Simulation summary

AuCu (Pmmn); EAM (force field) (remark: doubtful: it relaxed to a cell whose proportions differ from the given one's by over 8%); volume of the unit cell (Z = 2) 58.51 Å³
RuZnGa2 (P4/mmm); DFT-PBEsol; volume of the unit cell 55.43 Å³; number of formula units Z 1
RhTiSi (P6$_{3}$/mmc); PET-OMAD-S (machine-learned potential); volume of the unit cell (6 atoms) 82.31 Å³; volume per atom 13.72 Å³
SbAlB$_{2}$P$_{4}$ (P3m1); DFT-PBEsol; volume of the unit cell 131.5 Å³; number of formula units Z 1; volume per atom 16.44 Å³
TaHf$_{2}$S$_{2}$Se$_{4}$ (Cm); PBE+D3(BJ); volume of the unit cell (18 atoms) 399.3 Å³; volume per atom 22.19 Å³
Co$_{21}$Nd$_{5}$B$_{4}$ (P6/mmm); DFT-r2SCAN; volume of the unit cell (30 atoms) 391.5 Å³
dititanium carbide (Ti$_{2}$C) (P$\bar{3}$m1); DFT-PBEsol; volume of the unit cell 38.86 Å³; number of atoms in the cell 3; volume per atom 12.95 Å³
WTi$_{2}$C$_{2}$N (P6$_{3}$/mmc); DFT-r2SCAN; volume of the unit cell 119.0 Å³; number of formula units Z 2; volume per atom 9.920 Å³
Ga$_{2}$ZrMg (P4/mmm); MACE-MPA-0 (machine-learned potential); volume of the unit cell (4 atoms) 73.15 Å³
AuPtHf$_{2}$ (P2$_{1}$/m); DFT-PBEsol; volume of the unit cell 151.2 Å³; number of formula units Z 2; volume per atom 18.89 Å³
V$_{3}$SiC (Pnma); PET-OMAD-S (machine-learned potential); volume of the unit cell (20 atoms) 224.5 Å³
MgCd$_{2}$SeTe$_{2}$ (Imm2); r²SCAN-L; volume of the unit cell (12 atoms) 387.1 Å³